First-principles data

With r²SCAN+rVV10, we obtain for Rh2InAl (P4/mmm) a mass density of 9.81 g/cm3, a decomposition energy ΔE_d (compound minus competing phases) of 26 meV/atom, an E_coh of 5.33 eV/atom and a DOS(E_F) of 0.30 per eV per atom.

Calculations on Ta2OCl8 (C2/m) with r²SCAN+rVV10 yield an energy above the convex hull of 75 meV/atom, an E_coh of 4.50 eV/atom, a mass density of 3.34 g/cm3 and a formation enthalpy with spin-orbit coupling of -1.772 eV/atom.

Calculations on Tl2AcReO6 (C2/m) with r2SCAN meta-GGA yield a 5f orbital population per Ac atom (occupied states) of 0.5, a mean energy of the filled actinium 5f states measured from the valence band edge of -2.75 eV, a 5d orbital population per Re atom (occupied states) of 3.8, a mean energy of the filled rhenium 5d states measured from the valence band edge of -5.18 eV, a 2p orbital population per O atom (occupied states) of 4.7 and a mean energy of the filled oxygen 2p states measured from the valence band edge of -2.51 eV.

With r²SCAN + SOC, we obtain for WTe2 (Pmn21) (remark: The undoped crystal's own electrons and holes change the coefficient by 10 μV/K or more up to 10²⁰ per cm³ at 300 K, up to 10²¹ at 600 K and up to 10²¹ at 900 K, and the second set's often at heavier doping and lower temperature too. Those values, of which some even have their sign reversed, hang on the overlap, and on giving electrons and holes the same relaxation time. r2SCAN can close a real gap. HSE06 gives these bands no gap) a σ/τ at zero doping and T = 300 K of 8.1 ×10¹⁸ per Ω m s, a σ/τ at zero doping and T = 600 K of 13 ×10¹⁸ per Ω m s and a σ/τ at zero doping and T = 900 K of 20 ×10¹⁸ per Ω m s.